| Compound | Space group | Theory | Unit cell volume [Å³] | Number of atoms in the cell | Volume per atom [Å³] |
|---|---|---|---|---|---|
| Sn3GeSi2N8 | Pm | PBEsol | 188.0 | 14 | 13.43 |